Simulation summary

We ran r²SCAN with HSE06 band edges on YAg/CdTe (001) (remark: this method failed its lab check) and found that its electron barrier is 0.03 eV and its hole barrier is 1.21 eV.